Compound  Space group  Functional  Remark  Result
KCoTc2O8  No. 147  r2SCAN+U  -  energy above the convex hull 74 meV per atom; density of states at the Fermi level 0.41 per eV per atom; unrenormalized Sommerfeld coefficient γ_0 11.5 mJ/(mol K²); crystallographic density D_x 3.75 g/cc
IrPdIn2  P4/mmm  r2SCAN  -  energy above the convex hull 35 meV per atom; cohesive energy of the solid 4.37 eV atom⁻¹; density of states at the Fermi level 0.22 per eV per atom; unrenormalized Sommerfeld coefficient γ_0 2.04 mJ/(mol K²); crystallographic density D_x 12.83 g/cc; formation energy E_f calculated with spin–orbit coupling (SOC) -0.350 eV atom⁻¹
Sc2MgGe2  No. 127  r2SCAN, harmonic  -  first phonon band gap edge ratio from r2SCAN (upper/lower, 1 when there is no gap) 1; zero-point energy E_ZP from r2SCAN phonons 35.4 meV per atom; harmonic vibrational entropy at 298 K from r2SCAN 147.0 J/(mol K)
LaAuAl  Imm2  r2SCAN  -  energy above the convex hull 0.0 meV per atom; cohesive energy of the solid 4.47 eV atom⁻¹; density of states at the Fermi level 0.52 per eV per atom; unrenormalized Sommerfeld coefficient γ_0 3.66 mJ/(mol K²); crystallographic density D_x 8.48 g/cc; formation energy E_f calculated with spin–orbit coupling (SOC) -0.848 eV atom⁻¹
Mg2Zr2Mn  No. 139  PBEsol+DMFT  -  electronic heat capacity coefficient 9.845 mJ/(mol K²)
L12 TiNi3  No. 221  PBEsol+DMFT at 600 K with a fixed double counting  -  percentage of magnetic-ion-derived states at the poorer edge of the DMFT gap E_g, reported as 0 if E_g is zero or set by a wide band 0.00 %; electronic heat capacity coefficient by DMFT 3.6 mJ/(mol K²)
RhTi2Se6  No. 12  r2SCAN+rVV10  -  energy above the convex hull 32 meV per atom; cohesive energy of the solid 4.55 eV atom⁻¹; density of states at the Fermi level 0.24 per eV per atom; unrenormalized Sommerfeld coefficient γ_0 5.13 mJ/(mol K²); crystallographic density D_x 5.72 g/cc
V2AsN  No. 194  r2SCAN  -  energy above the convex hull 145 meV per atom; cohesive energy of the solid 5.11 eV atom⁻¹; density of states at the Fermi level 0.87 per eV per atom; unrenormalized Sommerfeld coefficient γ_0 8.16 mJ/(mol K²); crystallographic density D_x 6.63 g/cc
Ni9Ga2Ge  No. 123  r2SCAN  -  energy above the convex hull 0.0 meV per atom; cohesive energy of the solid 4.55 eV atom⁻¹; density of states at the Fermi level 0.55 per eV per atom; unrenormalized Sommerfeld coefficient γ_0 15.7 mJ/(mol K²); crystallographic density D_x 9.26 g/cc
Ta2W2Ru  No. 139  r2SCAN  -  energy above the convex hull 23 meV per atom; cohesive energy of the solid 7.87 eV atom⁻¹; density of states at the Fermi level 0.65 per eV per atom; unrenormalized Sommerfeld coefficient γ_0 7.70 mJ/(mol K²); crystallographic density D_x 17.02 g/cc; formation energy E_f calculated with spin–orbit coupling (SOC) -0.244 eV atom⁻¹
B15Co34Fe43Ta8 amorphous alloy  -  r2SCAN  a learned potential made the glass  lattice vibrational entropy at room temperature 3.22 k_B per atom; zero-point vibrational energy 44.8 meV per atom
TaRh2  No. 12  PBEsol+DMFT  -  electronic heat capacity coefficient 8.238 mJ/(mol K²)
V2CTe2  No. 166  r2SCAN+rVV10  -  energy above the convex hull 156 meV per atom; cohesive energy of the solid 4.94 eV atom⁻¹; density of states at the Fermi level 0.42 per eV per atom; unrenormalized Sommerfeld coefficient γ_0 4.95 mJ/(mol K²); crystallographic density D_x 6.89 g/cc; formation energy E_f calculated with spin–orbit coupling (SOC) -0.419 eV atom⁻¹
V2MnGa2  No. 12  r2SCAN  -  energy above the convex hull 64 meV per atom; cohesive energy of the solid 3.89 eV atom⁻¹; density of states at the Fermi level 0.39 per eV per atom; unrenormalized Sommerfeld coefficient γ_0 4.65 mJ/(mol K²); crystallographic density D_x 7.03 g/cc
Zr2InB2  No. 65  r2SCAN  -  energy above the convex hull 72 meV per atom; cohesive energy of the solid 5.97 eV atom⁻¹; density of states at the Fermi level 0.33 per eV per atom; unrenormalized Sommerfeld coefficient γ_0 3.95 mJ/(mol K²); crystallographic density D_x 6.89 g/cc
Ru2PdAl3  No. 65  r2SCAN  -  energy above the convex hull 0.0 meV per atom; cohesive energy of the solid 5.46 eV atom⁻¹; density of states at the Fermi level 0.19 per eV per atom; unrenormalized Sommerfeld coefficient γ_0 2.76 mJ/(mol K²); crystallographic density D_x 8.02 g/cc